First-principles data

Crystal  Symmetry  Theory  Result
Na3WN3  Cc  the study of doping limits (r2SCAN, against HSE06's band edges)  depth of the n-type pinning level below the bottom of the conduction band -0.52 eV
CaB2C6  Fmm2  the study of doping limits (r2SCAN, against HSE06's band edges)  depth of the n-type pinning level below the bottom of the conduction band -0.59 eV; E_pin(p-type) − E_VBM 0.50 eV